Simulation summary

Crystal	Symmetry	Method	Remark	Result
MgCo₂B₂	I4/mmm, tetragonal	MACE-MPA-0 (machine-learned potential)	-	unit cell volume 97.16 Å³; number of formula units Z 2
ZrTi₂Pt₃Si₃	P3m1, trigonal	PET-OMat-S+D3(BJ) (machine-learned potential)	-	unit cell volume 155.0 Å³; number of formula units Z 1
ordered Ba₀.₅Sr₀.₅BiO₃	Cm, monoclinic	MS1	-	unit cell volume 327.7 Å³; number of atoms in the cell 20
Cs₂IBr₃F₂	I4mm, tetragonal	PBEsol	-	unit cell volume 543.9 Å³; number of atoms in the cell 16
Co2In	C2/m	PBEsol	-	unit cell volume 163.4 Å³; number of formula units Z 4; volume per atom 13.62 Å³
Cr₂Nb₈O₇	I4/mmm, tetragonal	r2SCAN	-	unit cell volume 424.0 Å³; number of atoms in the cell 34; volume per atom 12.47 Å³
KCdAs	P63/mmc	r2SCAN	-	unit cell volume (6 atoms) 178.7 Å³; volume per atom 29.78 Å³
Ca₆Sc₄Mg₁₉	F4̄3m, cubic	r2SCAN	-	unit cell volume 3184 Å³; number of formula units Z 4
CaAg₄PSb	R3m, rhombohedral	PBEsol	-	unit cell volume (hexagonal axes, Z = 3) 414.4 Å³
Co	I4/mmm, tetragonal	MACE-MPA-0 (machine-learned potential)	-	unit cell volume 22.20 Å³; number of atoms in the cell 2; volume per atom 11.10 Å³
FeAsS	P21/c	PBEsol	-	unit cell volume 166.1 Å³; number of formula units Z 4
CdAl₂O₄	P4̄2m, tetragonal	HSE06	-	unit cell volume (7 atoms) 91.72 Å³
BaPd₂Zn₃	Cmcm, orthorhombic	r2SCAN+rVV10	-	unit cell volume 470.2 Å³; number of formula units Z 4
Y₂ScPt	Pnma, orthorhombic	r2SCAN	-	unit cell volume 413.1 Å³; number of atoms in the cell 16
orthorhombic BaBr2	Pnma	PBEsol	-	unit cell volume 392.9 Å³; number of atoms in the cell 12
CsCuO₂	Cmcm, orthorhombic	r2SCAN	-	unit cell volume 350.7 Å³; number of formula units Z 4
CdZnSn2Sb4	I-4	HSE06+D3	-	unit cell volume (16 atoms) 505.4 Å³
W₄AlGeC₂	P6̄m2, hexagonal	HSE06	-	unit cell volume (8 atoms) 105.6 Å³
cubic TiBr₄	-	HSE06+D3	-	unit cell volume (Z = 8) 1334 Å³
LuInV₂O₈	I4̄, tetragonal	PET-OMAD-S (machine-learned potential)	-	unit cell volume (24 atoms) 266.0 Å³
ordered Mg₀.₅Cd₀.₅Te	I4̄2d, tetragonal	PBEsol	-	unit cell volume 540.6 Å³; number of atoms in the cell 16; volume per atom 33.79 Å³
TiMoGe₂	P6̄m2, hexagonal	optB88-vdW	-	unit cell volume 66.00 Å³; number of atoms in the cell 4
Ce₂Cl₅F₂	Cmmm, orthorhombic	r2SCAN+U	-	unit cell volume (18 atoms) 539.1 Å³
HfSn₂S₂Te₃Se	P1, triclinic	HSE06+D3(BJ)	doubtful: it relaxed to a cell whose proportions differ from the given one's by over 8%	unit cell volume (Z = 1) 241.0 Å³